First-principles data

cubic CsBaRhF$_6$ [No. 216]; r2SCAN meta-GGA; electrons per atom (filled shells, F 2p): 5.7; band centre from the valence band top (filled shells, F 2p): -3.98 eV
monoclinic Au$_2$AsTe [No. 8]; r2SCAN+rVV10; electrons per atom (filled shells, Au 5d): 9.6; band centre from the Fermi level (filled shells, Au 5d): -4.22 eV; electrons per atom (filled shells, As 4s): 1.8; band centre from the Fermi level (filled shells, As 4s): -10.61 eV; electrons per atom (filled shells, As 4p): 3.5; band centre from the Fermi level (filled shells, As 4p): -3.25 eV
orthorhombic Cm$_4$NiRh$_3$ [No. 25]; r2SCAN meta-GGA; electrons per atom (filled shells, Rh 4d): 8.4; band centre from the Fermi level (filled shells, Rh 4d): -2.44 eV
AcUZrS6 [P-31c]; r2SCAN+rVV10; electrons per atom (filled shells, Ac 6d): 1.6; electrons per atom (filled shells, Ac 5f): 0.5; band centre from the valence band top (filled shells, Ac 5f): -2.91 eV; electrons per atom (filled shells, U 6d): 2.6; electrons per atom (filled shells, U 5f): 2.8; band centre from the valence band top (filled shells, U 5f): -0.91 eV
tetragonal ZrRuSn [No. 129]; r2SCAN meta-GGA; electrons per atom (filled shells, Zr 4d): 2.9; band centre from the Fermi level (filled shells, Zr 4d): -2.26 eV; electrons per atom (filled shells, Ru 4d): 7.4; band centre from the Fermi level (filled shells, Ru 4d): -2.47 eV; electrons per atom (filled shells, Sn 5s): 1.4; band centre from the Fermi level (filled shells, Sn 5s): -7.94 eV
cubic MgPdAs [No. 216]; r2SCAN meta-GGA; electrons per atom (filled shells, Pd 4d): 9.5; band centre from the Fermi level (filled shells, Pd 4d): -3.33 eV; electrons per atom (filled shells, As 4s): 1.8; band centre from the Fermi level (filled shells, As 4s): -11.03 eV; electrons per atom (filled shells, As 4p): 4.1; band centre from the Fermi level (filled shells, As 4p): -3.18 eV
tetragonal BaSrTi$_2$O$_6$ (BST50) [No. 123]; r2SCAN meta-GGA; electrons per atom (filled shells, Ba 5p): 5.9; band centre from the valence band top (filled shells, Ba 5p): -10.11 eV; electrons per atom (filled shells, Ti 3d): 2.0; band centre from the valence band top (filled shells, Ti 3d): -3.18 eV; electrons per atom (filled shells, O 2p): 5.1; band centre from the valence band top (filled shells, O 2p): -2.15 eV
AgScCr2O7 [C2]; r2SCAN+U; electrons per atom (filled shells, Ag 4d): 9.8; band centre from the Fermi level (filled shells, Ag 4d): -2.31 eV; electrons per atom (filled shells, Sc 3d): 1.1; band centre from the Fermi level (filled shells, Sc 3d): -4.71 eV; electrons per atom (filled shells, Cr 3d): 3.9; band centre from the Fermi level (filled shells, Cr 3d): -4.94 eV
triclinic C$_{10}$H$_{14}$CoN$_4$O$_8$ [No. 2]; r2SCAN+rVV10; electrons per atom (filled shells, Co 3d): 7.2; band centre from the valence band top (filled shells, Co 3d): -1.75 eV; electrons per atom (filled shells, C 2p): 2.2; band centre from the valence band top (filled shells, C 2p): -6.31 eV; electrons per atom (filled shells, O 2p): 4.9; band centre from the valence band top (filled shells, O 2p): -4.70 eV
monoclinic C$_{12}$H$_5$Cl$_2$F$_4$Hg$_2$NO$_2$ [No. 4]; r2SCAN+rVV10; electrons per atom (filled shells, N 2p): 1.9; band centre from the valence band top (filled shells, N 2p): -7.55 eV; electrons per atom (filled shells, H 1s): 0.7; band centre from the valence band top (filled shells, H 1s): -5.35 eV; electrons per atom (filled shells, Hg 5d): 9.8; band centre from the valence band top (filled shells, Hg 5d): -5.37 eV
orthorhombic Rb$_2$TlMoBr$_6$ [No. 59]; r2SCAN+U+rVV10; electrons per atom (filled shells, Rb 4p): 6.0; band centre from the valence band top (filled shells, Rb 4p): -9.80 eV; electrons per atom (filled shells, Tl 6s): 1.9; band centre from the valence band top (filled shells, Tl 6s): -3.44 eV; electrons per atom (filled shells, Tl 6p): 0.9; electrons per atom (filled shells, Mo 4d): 4.6
monoclinic Ti(SeO$_3$)$_2$ [No. 14]; r2SCAN meta-GGA; electrons per atom (filled shells, Ti 3d): 1.9; band centre from the valence band top (filled shells, Ti 3d): -3.43 eV; electrons per atom (filled shells, Se 4p): 2.0; band centre from the valence band top (filled shells, Se 4p): -4.71 eV; electrons per atom (filled shells, O 2p): 4.9; band centre from the valence band top (filled shells, O 2p): -2.57 eV
rhombohedral Sc$_2$SbSe [No. 166]; r2SCAN meta-GGA; electrons per atom (filled shells, Se 4p): 4.8; band centre from the Fermi level (filled shells, Se 4p): -5.10 eV
trigonal YMgGaGe$_2$ [No. 156]; r2SCAN meta-GGA; electrons per atom (filled shells, Ge 4s): 1.4; band centre from the Fermi level (filled shells, Ge 4s): -8.99 eV; electrons per atom (filled shells, Ge 4p): 3.4; band centre from the Fermi level (filled shells, Ge 4p): -2.77 eV
hexagonal RbYSe$_2$ [No. 194]; r2SCAN+rVV10; electrons per atom (filled shells, Rb 4p): 6.0; band centre from the valence band top (filled shells, Rb 4p): -10.47 eV; electrons per atom (filled shells, Y 4d): 1.7; electrons per atom (filled shells, Se 4p): 4.9; band centre from the valence band top (filled shells, Se 4p): -1.47 eV
Ba2Cu3Au [Fmmm]; r2SCAN meta-GGA; electrons per atom (filled shells, Ba 5p): 6.0; band centre from the Fermi level (filled shells, Ba 5p): -13.97 eV; electrons per atom (filled shells, Cu 3d): 9.9; band centre from the Fermi level (filled shells, Cu 3d): -2.83 eV; electrons per atom (filled shells, Au 5d): 9.8; band centre from the Fermi level (filled shells, Au 5d): -4.91 eV